Computed values

Task: estimate the HISS result for Hf4Ge4SeS3 (I4mm) (remark: doubtful).
Answer: calculated band gap 0.3 eV

Q: What does r2SCAN+D3(BJ) give for SrBi2O4 (C2/m)?
A: The electron effective mass is 0.45 m0.